Computed values

P4/nmm NdOBr(001) on F-43m GaAs(100); r²SCAN+rVV10; work of separation 0.380 J/m²; shortest distance across 3.05 Å; interface dipole -0.361 eV
film of CaF₂ (111) on YOF (0001); r²SCAN+rVV10; work of separation 1.23 J/m²; shortest distance across 2.31 Å; interface dipole -0.530 eV
Fm-3m ScSb(100) on Fm-3m Rh(100); r²SCAN+rVV10; work of separation 3.48 J/m²; shortest distance across 2.53 Å; contact potential -0.899 eV